Formula  Symmetry  Theory  Result
TiReSi  P-62m, #189  optB88-vdW  volume of the unit cell 130.8 Å³; number of formula units Z 3
WMoGe2  P-6m2, #187  PET-OMAD-S (machine-learned potential)  volume of the unit cell 62.12 Å³; number of formula units Z 1
MoOI3Cl  Cm  r²SCAN+rVV10  volume of the unit cell (12 atoms) 343.6 Å³
WAlO4  P2_1/c, #14  DFT-PBEsol  volume of the unit cell 121.3 Å³; number of atoms in the cell 12